Compound; Case; Functional; Formation energy at the VBM for charge state +3 [eV]; Formation energy at the VBM for charge state +2 [eV]; Formation energy at the VBM for charge state +1 [eV]; Formation energy at the VBM for charge state 0 [eV]
α-trimagnesium dinitride; vacancy on the nitrogen sublattice (VN), site 8a at 0 0 0, in the growth that favours it most; r²SCAN with HSE06 band edges; -2.48; -2.19; -1.10; 1.62